According to rev-vdW-DF2, Sr2InN (space group Cmcm) has a ΔE_f of -0.63 eV/atom.
According to r²SCAN+rVV10, TaO2Br (space group Cmcm) has a calculated energy gap of 2.03 eV.
According to DFT (r2SCAN), BaMg2Se3 (space group Cmc2_1, No. 36) has a density ρ of 3.72 g/cc, an energy above the convex hull of competing phases of 72 meV/atom and a cohesive energy of 3.88 eV/atom.
At the DFT (r2SCAN) level, SrRh2B2 (space group Fddd) shows a net spin moment of 0.00 μB per atom.
According to optB88-vdW, rock-salt MgS has a m_e* of 0.34 m0.
At the r²SCAN+rVV10, averaged at 300 K level, cubic Cs3Sb (space group Fm-3m, No. 225) shows an average hole effective mass of 0.96 m0.
At the DFT (r2SCAN) level, TiRuTe (space group F-43m, No. 216) (temperature: 300) shows a proportion of heat-carrying phonon scattering due to four-phonon interactions in an r2SCAN BTE calculation at 300 K of 3 % and a mean free path above which phonons carry half of the heat at 300 K (Boltzmann transport, r²SCAN) of 75.0 nm.
According to DFT-PBE, Eu2Si (space group Pnma, No. 62) has a site magnetic moment (max.) of 6.82 μ_B, a volume magnetization μ_0M of 1.88 T, an absolute DOS spin polarization at E_F of 98 % and an E(lowest non-FM order) − E(FM) of 28 meV per magnetic atom.
At the r²SCAN+rVV10 level, Mg3SiN (space group Pm-3m, No. 221) shows a density ρ of 2.55 g/cc, an energy above the convex hull of competing phases of 180 meV/atom, a cohesive energy of 3.46 eV/atom and a total DOS at the Fermi energy of 0.43 per eV per atom.
Measurements on unstrained Sc (α, P63/mmc) find a resistivity of 56.2 μΩ cm (298 K). At the DFT (r2SCAN) level, hcp Sc (under uniaxial strain of -4.5% in the [0001] direction) shows an intrinsic resistivity at 300 K of 43.5 micro-ohm cm.
According to LAK, Hf3NbO8 (space group P2/m, No. 10) has a calculated energy gap of 0.00 eV.
According to DFT-PBEsol, WTaCSi (space group Pmm2, No. 25) has a softest optical mode frequency at q = 0 (negative if unstable) of 97.44 cm⁻¹.
According to DFT (r2SCAN), KNa2Li(SO4)2 (space group P3, No. 143) has a volume per atom of 12.5 Å^3/atom.
At the DFT (LDA) level, KO3Br (space group R3m, No. 160) (+2.4% (0001) biaxial strain) shows a m_e* of 0.57 m0.
At the DFT-PBE level, CuInTe2 (space group I-42d) shows a net spin moment of 0.00 μB per atom.
According to r²SCAN with spin-orbit coupling, Hg2TeI2 (space group Cc, No. 9) has a valence-band-edge spin splitting calculated with r²SCAN of 17 meV, a Rashba parameter at the VBM (r2SCAN) of 0.36 eV Å, a uniaxial share of the spin texture around the valence band maximum, calculated with r2SCAN of 95 %, a r²SCAN spin-splitting energy ΔE at the CBM of 4 meV and a Rashba parameter at the conduction band minimum (r2SCAN) of 0.25 eV Å.
At the DFT-PBEsol level, hcp Cd (strained +3% in shear between [0001] and [11-20]) (remark: without LO-TO splitting) shows a highest Γ-point phonon frequency of 104 cm⁻¹.
At the PBEsol, harmonic level, RbAgSe (space group P4/nmm, No. 129) (element: Ag) shows a PBEsol rms displacement of Ag along one axis at 298 K of 0.193 Å.
At the DFT (r2SCAN) level, NaPF6 (space group Fm-3m) (+1.5% biaxial strain in the (001) plane) shows a strain energy of 0.722 meV/atom and a mean in-plane stress σ_∥ (positive = tensile) of 1.093 GPa.
According to r²SCAN+rVV10, ScOCl (space group Pmmn, No. 59) has a frequency of the softest optical mode at the Brillouin-zone center of 79 cm⁻¹, a highest zone-centre phonon wavenumber with the longitudinal-optical (LO) correction of 672 cm⁻¹ and a smallest eigenvalue of the total (electronic + ionic) static dielectric tensor of 4.49.
According to DFT (LDA), Al2PSb (space group R3m) has a calculated energy gap of 0.37 eV.
According to DFT-PBEsol, Ti2W4Tc (space group I4/mmm, No. 139) has a resistivity of a square wire of width 8 nm at 300 K of 16.5 micro-ohm cm.
According to HSEsol, Li2ZnSiSe4 (space group I-4, No. 82) has a volume per atom of 22.2 Å^3/atom.
According to PBEsol, InAs: InAs with 4 As added, in charge state +1, structure ac64e7 has a net change in energy since the start of -0.19 eV.